formula, symmetry, functional, result
orthorhombic CoCs₂S₂, Ibam, r2SCAN, mean spins with what they induce (Co) 2.79 μB
triclinic V₂TiMnO₆, P1, r2SCAN, mean spins with what they induce (Mn) 4.84 μB
monoclinic CoBiF₅, C2/c, r²SCAN+U, mean spins with what they induce (Co) 3 μB
tetragonal MoTiHfO₆, P4₂nm, r²SCAN+U, mean spins with what they induce (Mo) 2 μB
La3MnInS7, P63, r2SCAN, mean spins with what they induce (Mn) 4.93 μB
monoclinic NbCo₂Sr₃O₉, C2, r2SCAN, mean spins with what they induce (Co) 3.32 μB
tetragonal FeBi₂O₆, P4₂/mnm, r2SCAN, mean spins with what they induce (Fe) 4.36 μB
KMnPO4·H2O, Pmn21, r²SCAN+U, mean spins with what they induce (Mn) 5 μB
rhombohedral FeBa₃NaO₆, R3̄c, r²SCAN+U, mean spins with what they induce (Fe) 3 μB
monoclinic Co₂CuNaCl₆, C2/c, r²SCAN+U+rVV10, mean spins with what they induce (Co) 3 μB
tetragonal NbTi₂Sc, P4/mmm, r2SCAN, mean spins with what they induce (Ti) 1.85 μB
hexagonal Zn₅Eu, P6/mmm, r²SCAN+U, mean spins with what they induce (Eu) 7.25 μB
In3CrO6, P21/c, r²SCAN+U, mean spins with what they induce (Cr) 3 μB
monoclinic CoZnF₅, C2/c, r²SCAN+U, mean spins with what they induce (Co) 4 μB
LiFeInF6, P42nm, r²SCAN+U, mean spins with what they induce (Fe) 4 μB
Ac3Al2VO9, P-3m1, r²SCAN+U, mean spins with what they induce (V) 2 μB